DFT results

## InAsSe₃ (space group C2/m, monoclinic)
r2SCAN+rVV10 with HSE06 band edges results
n-type pinning energy below the conduction band minimum: 0.03 eV